DFT results

Compound	Symmetry	Functional	Remark	Result
Al2Mn3Si3O12 garnet	-	vdW-DF3-opt2	-	volume of the conventional unit cell (Z = 8) 1579 Å³; volume per atom 9.870 Å³
BaCaGaSbO6	R3	r2SCAN+rVV10	-	volume of the conventional unit cell (hexagonal axes) 368.7 Å³; number of formula units Z 3
cubic Ag6GdO8Cl	Fm-3m	r²SCAN	-	volume of the conventional unit cell (Z = 4) 978.6 Å³
tetragonal NiCuSrAs2	I-4m2	r²SCAN	-	volume of the conventional unit cell 184.6 Å³; number of atoms in the cell 10
rhombohedral Al4CuCo2Rh	R-3m	PET-OMat-S (machine-learned potential)	-	volume of the conventional unit cell (hexagonal axes, Z = 3) 301.0 Å³
W3Ag	Cmmm	vdW-DF-cx	-	volume of the conventional unit cell (8 atoms) 128.6 Å³; volume per atom 16.07 Å³
orthorhombic Sn2Ni3Cu3	Fmmm	HISS+SOC	doubtful: it relaxed to a cell whose proportions differ from the given one's by over 8%	volume of the conventional unit cell 422.2 Å³; number of formula units Z 4
Pt2Al3	I4/mmm	PBEsol	-	volume of the conventional unit cell (Z = 2) 146.6 Å³